Calculated properties

compound  symmetry  case  method  result
CaIn2GeO6  R-3  -  DFT-HSE06  ΔEf -1.95 eV atom⁻¹
bismuth tungsten oxide (Bi2WO6)  Aea2, #41  XPS O 1s signal  DFT-HSE06  binding energy with respect to the top of the valence band 526.91 eV
Ba2HoReO6  Fm-3m  -  DFT-r2SCAN  B/G 2.26; longitudinal wave velocity 5.54 km/s; shear wave velocity 2.92 km/s; Debye-averaged speed of sound 3.27 km/s; Debye temp. 398 K; minimum lattice thermal conductivity κ_min 1.1 W m⁻¹ K⁻¹
GaAlSeS  P3m1, #156  -3% equibiaxial strain in (0001)  MS0  calculated Eg^dir 2.924 eV
SrSbF5  Pbcm  -  DFT-r2SCAN  electron effective mass 0.74 m₀
Ca2Mn2N3  C2/m, #12  -  DFT-r2SCAN  3d-projected electron count per Mn site in the occupied bands 5.4; EF-referenced center of mass of the occupied Mn 3d partial DOS -3.03 eV; 2p-projected electron count per N site in the occupied bands 4.5; EF-referenced center of mass of the occupied N 2p partial DOS -3.82 eV
Ba2Pd3In  R-3m, #166  -  DFT (LDA)  DOS within ~0.4 eV of EF 0.589 states/eV per atom
ScPtGa  P63/mmc, #194  in the TiPtGa lattice  DFT-HSE06  lowest ω_opt(Γ) (< 0 if imaginary) 91.70 cm⁻¹